Calculated properties

r2SCAN+rVV10 run on Ba3AgNbS6 [R-3c] finished: E above hull = 0.0 meV per atom, atomisation energy per atom = 4.93 eV atom⁻¹, mass density = 4.75 g/cm^3
r²SCAN run on rhombohedral KIO3 finished: E above hull = 8 meV per atom, atomisation energy per atom = 3.11 eV atom⁻¹, mass density = 3.98 g/cm^3, DFT+SOC formation energy = -0.974 eV atom⁻¹ [measured: KIO3 (P1): density 3.89 g/cm³ (298 K), formation enthalpy -1.0554 eV/atom (298 K)]
r²SCAN run on Na2UN3 [#12] finished: E above hull = 63 meV per atom, atomisation energy per atom = 4.49 eV atom⁻¹, mass density = 6.22 g/cm^3, DFT+SOC formation energy = -0.866 eV atom⁻¹
r²SCAN run on CuZrNS [#166] finished: E above hull = 43 meV per atom, atomisation energy per atom = 5.61 eV atom⁻¹, mass density = 5.85 g/cm^3
r²SCAN run on CaAsP [Cc] finished: E above hull = 69 meV per atom, atomisation energy per atom = 3.63 eV atom⁻¹, mass density = 3.53 g/cm^3
r2SCAN+rVV10 run on Tl2US2Br4 [#12] finished: E above hull = 129 meV per atom, atomisation energy per atom = 3.60 eV atom⁻¹, mass density = 6.20 g/cm^3, DFT+SOC formation energy = -1.044 eV atom⁻¹
r²SCAN run on NpTeO6 [#148] finished: E above hull = 9 meV per atom, atomisation energy per atom = 4.90 eV atom⁻¹, mass density = 6.83 g/cm^3, DFT+SOC formation energy = -1.969 eV atom⁻¹
r2SCAN+U run on Na4NiSeO6 [#5] finished: E above hull = 30 meV per atom, mass density = 4.22 g/cm^3